{"formula": "InGaTe3", "sg": "Cmc21", "xc": "SCAN+rVV10", "volume of the conventional unit cell (Z = 4) [Å³]": 641.7}
{"formula": "Cu2HgSiS4", "sg": "I-4", "xc": "r2SCAN+rVV10", "volume of the conventional unit cell (Z = 2) [Å³]": 305.0}
{"formula": "tetragonal La2Pd2Bi", "sg": "P4/mbm", "xc": "r2SCAN+rVV10", "volume of the conventional unit cell (10 atoms) [Å³]": 250.6}
{"formula": "triclinic HoCCl6", "sg": "P-1", "xc": "r2SCAN+rVV10", "volume of the conventional unit cell (Z = 6) [Å³]": 1164}
{"formula": "trigonal In5AlAs3Bi3", "sg": "P3m1", "xc": "N12", "volume of the conventional unit cell (Z = 1) [Å³]": 386.2}
{"formula": "tetragonal ZrSi2", "sg": "P42/nmc", "xc": "DFT (r2SCAN)", "volume of the conventional unit cell (24 atoms) [Å³]": 402.2}
{"formula": "PbCeAuTe3", "sg": "P21/m", "xc": "r2SCAN+rVV10", "volume of the conventional unit cell [Å³]": 371.3, "number of atoms in the cell": 12}
{"formula": "Cu3Pt", "sg": "Fm-3m", "xc": "EAM (force field)", "volume of the conventional unit cell (16 atoms) [Å³]": 192.4}
{"formula": "hexagonal Ca2Hg2CS", "sg": "P-6", "xc": "PET-OMat-S (machine-learned potential)", "volume of the conventional unit cell [Å³]": 383.3, "number of formula units Z": 3}
{"formula": "ZrSnTe4", "sg": "P2/m", "xc": "PBE+D3(BJ)", "volume of the conventional unit cell [Å³]": 183.1, "number of atoms in the cell": 6, "volume per atom [Å³]": 30.51}
{"formula": "trigonal MgPb2ZnTe4", "sg": "P3m1", "xc": "PET-OMAD-S (machine-learned potential)", "volume of the conventional unit cell [Å³]": 298.4, "number of formula units Z": 1, "volume per atom [Å³]": 37.30}
{"formula": "orthorhombic Sr2RuRhFe2Si4", "sg": "C222", "xc": "MACE-MPA-0 (machine-learned potential)", "volume of the conventional unit cell (Z = 2) [Å³]": 355.0}
{"formula": "tetragonal Sr3Mn2Sc2As2O5", "sg": "I4/mmm", "xc": "hybrid DFT (HSE06)", "volume of the conventional unit cell (28 atoms) [Å³]": 469.8}
{"formula": "monoclinic In2B2P3As", "sg": "Pm", "xc": "DFT-PBEsol", "volume of the conventional unit cell (8 atoms) [Å³]": 146.2, "volume per atom [Å³]": 18.27}
{"formula": "rhombohedral KLi6BiO6", "sg": "R-3m", "xc": "DFT-PBE", "volume of the conventional unit cell (hexagonal axes) [Å³]": 463.6, "number of atoms in the cell": 42, "volume per atom [Å³]": 11.04}
{"formula": "orthorhombic La2AgSi3", "sg": "Imm2", "xc": "DFT (r2SCAN)", "volume of the conventional unit cell (Z = 2) [Å³]": 270.4}